Calculated properties

Within hybrid DFT (HSE06), Bi replacing Si (Bi_Si) (site 2 of 3) in trigonal C2 Si1 V1 (space group P3m1, No. 156) (substituted fraction x = 1/12) (remark: doubtful: it includes the strain energy of another functional's geometry) is found to have a substitution energy E_sub of 4.17 eV.
cubic Ga1 Pd1 Zr6 (space group Pm-3, No. 200) was studied in DFT (r2SCAN), where its ε″ (interband, 3 eV) equals 10 and its ε″ (interband, 5 eV) equals 7.2.
monoclinic La3 Ni2 Si4 (space group C2/m, No. 12) was studied in DFT (r2SCAN), where its volume per atom equals 21.0 Å^3/atom.
Within r²SCAN+rVV10, triclinic C14H18Cl2N6O6Pd (space group P-1, No. 2) is found to have a d_NN(C–H) of 1.08 Å, a d_NN(C–O) of 1.23 Å, a d_NN(C–N) of 1.28 Å, a d_NN(O–N) of 1.35 Å, a d_NN(Pd–N) of 2.01 Å and a d_NN(Pd–Cl) of 2.31 Å.
Within DFT (r2SCAN), tetragonal Al2 Cu9 Ga1 (space group P4/mmm, No. 123) is found to have an electronic density of states at the Fermi level N(E_F) of 0.29 per eV per atom.
tetragonal Al2 Hf2 Ir2 Mn1 Ni1 (space group P-4m2, No. 115) (in the Ti2MnIr2NiAl2 lattice) was studied in DFT-PBEsol, where its elastic stiffness c33 equals 399.2 GPa, its elastic stiffness c44 equals 134.3 GPa, its Poisson's ratio (Voigt–Reuss–Hill average) equals 0.343, its longitudinal acoustic velocity (polycrystalline average) equals 5.636 km/s, its transverse acoustic velocity v_T in polycrystalline form equals 2.758 km/s and its Debye temperature from elastic wave velocities equals 390.2 K.
Within r²SCAN+U+rVV10, trigonal Cl6 Mn1 Rb1 Sb1 (space group P312, No. 149) is found to have a calculated band gap of 3.75 eV.
Within EV93, a neutral C vacancy defect (Vac_C) in hexagonal C2 N2 Nb1 Ta3 (space group P-6m2, No. 187) (supercell of 32 atoms) is found to have a D(E) averaged from about 0.4 eV below to about 0.4 eV above E_F of 0.448 states/eV per atom.
Within r²SCAN+rVV10, a-In-Zn-Ga-O (cation ratio In:Zn:Ga = 59:27:14) (remark: a learned potential made the glass) is found to have a harmonic phonon specific heat at 100 K of 0.184 J/(g K), a harmonic phonon specific heat at 150 K of 0.265 J/(g K), a harmonic phonon specific heat at 200 K of 0.326 J/(g K), a harmonic phonon specific heat at 250 K of 0.369 J/(g K), a harmonic phonon specific heat at 300 K of 0.400 J/(g K) and a harmonic phonon specific heat at 400 K of 0.439 J/(g K).
monoclinic Bi3 Cr4 O12 Y1 (space group Pm, No. 6) was studied in r²SCAN+U, where its calculated minimum direct band gap equals 2.88 eV and its calculated energy gap including spin-orbit interaction equals 2.29 eV.
Within r²SCAN+rVV10, orthorhombic Cr2 In1 Te8 V2 (space group Imm2, No. 44) is found to have a net spin moment of 0.69 μB per atom.
tetragonal Cu4 Pd1 (space group P42/m, No. 84) (under biaxial strain of +2.4% in the (001) plane, other dimensions fixed) was studied in DFT-PBEsol, where its D(E) averaged from about 0.4 eV below to about 0.4 eV above E_F equals 0.327 states/eV per atom, its E(ε) − E(0) equals 13.84 meV/atom and its avg. in-plane stress (+ = tension) equals 7.565 GPa.